DFT results

[GGA-PBE] Fe3Al7Ge3 (space group #194): net magnetic moment = 0.00 μB/formula unit
[WC] Hf4TiV (space group #38) (remark: another spin order may be lower): net magnetic moment = 2.36 μB/formula unit
[r²SCAN] BaIr2O6 (space group #83): net magnetic moment = 0.00 μB/formula unit
[r²SCAN+U] K2InPuCl6 (space group #14): net magnetic moment = 5.0 μB/formula unit
[r²SCAN] NaLiZnO2 (space group #12): net magnetic moment = 0.00 μB/formula unit
[r²SCAN] NaGaH2 (space group #62): net magnetic moment = 0.00 μB/formula unit
[r²SCAN] Th5C (space group #166): net magnetic moment = 0.00 μB/formula unit
[r²SCAN+rVV10] perovskite CaPbO3: net magnetic moment = 0.00 μB/formula unit